Computed values

monoclinic C₁₄H₁₂MnN₂O₆ (P2₁/c)
functional: r²SCAN+rVV10
largest spin moment within a sphere: 4.18 μB
mean spin splitting in the top 1 eV of filled states: 0.003 eV
mean spin splitting in the bottom 1 eV of empty states: 0.010 eV
best other order less best altermagnet: -0.2 meV per magnetic atom

triclinic NaMn(CO₃)₂ (P1̄)
functional: r²SCAN+U
largest spin moment within a sphere: 3.43 μB

Fe3ZnB2 (C2/m)
functional: DFT (r2SCAN)
largest spin moment within a sphere: 2.26 μB

rhombohedral nickel stannate (R3c)
functional: r²SCAN+U
largest spin moment within a sphere: 1.68 μB
mean spin splitting in the top 1 eV of filled states: 0.028 eV
mean spin splitting in the bottom 1 eV of empty states: 0.00 eV
best other order less best altermagnet: 5.3 meV per magnetic atom

monoclinic Li₄TaVO₆ (C2)
functional: r²SCAN+U
largest spin moment within a sphere: 1.50 μB

ZrCo4B4 (P42/n)
functional: DFT (r2SCAN)
largest spin moment within a sphere: 0.70 μB

orthorhombic CaFe₂Si₃ (Cmcm)
functional: DFT (r2SCAN)
largest spin moment within a sphere: 1.55 μB

orthorhombic LiYUSe₄ (Imma)
functional: r²SCAN+rVV10
largest spin moment within a sphere: 2.01 μB

tetragonal NiRuIr₆ (P4/mmm)
functional: DFT (r2SCAN)
largest spin moment within a sphere: 0.66 μB

orthorhombic MgMn₄Pd₅ (Pmmm)
functional: DFT (r2SCAN)
largest spin moment within a sphere: 4.13 μB

BaMgMnS3 (Cmcm)
functional: DFT (r2SCAN)
largest spin moment within a sphere: 4.00 μB

monoclinic Na₃Cr(AsO₄)(CO₃) (P2₁/m)
functional: r²SCAN+U
largest spin moment within a sphere: 3.13 μB

monoclinic Hf₂MnGa₂ (C2/m)
functional: DFT (r2SCAN)
largest spin moment within a sphere: 3.34 μB

orthorhombic NaEuAsS₄ (Ama2)
functional: DFT (r2SCAN)
largest spin moment within a sphere: 6.77 μB
best other order less best altermagnet: -0.9 meV per magnetic atom

Ag2FeF8 (P-3m1)
functional: r²SCAN+U
largest spin moment within a sphere: 3.57 μB

monoclinic FrCr₅S₈ (C2/m)
functional: DFT (r2SCAN)
largest spin moment within a sphere: 2.76 μB

trigonal NaLi₂GdBi₂ (P3̄m1)
functional: DFT (r2SCAN)
largest spin moment within a sphere: 7.08 μB

tetragonal Ti₂Nb₅ (I4/mmm)
functional: DFT (r2SCAN)
largest spin moment within a sphere: 0.71 μB

Mn2Sn (P63/mmc)
functional: DFT (r2SCAN)
largest spin moment within a sphere: 4.04 μB
best other order less best altermagnet: -158 meV per magnetic atom

orthorhombic Sc₂Co₄Ga₃ (Cmce)
functional: DFT (r2SCAN)
largest spin moment within a sphere: 1.41 μB
best other order less best altermagnet: -109 meV per magnetic atom

LiSc2I6 (P-1)
functional: r²SCAN+rVV10
largest spin moment within a sphere: 0.34 μB

orthorhombic Y₂Mg₃Fe₂ (Cmmm)
functional: DFT (r2SCAN)
largest spin moment within a sphere: 2.58 μB

cubic Co₂TiGa (Fm3̄m)
functional: DFT (r2SCAN)
largest spin moment within a sphere: 1.17 μB

rhombohedral Rb₃Bi₃UTe₈ (R3̄m)
functional: r²SCAN+rVV10
largest spin moment within a sphere: 2.17 μB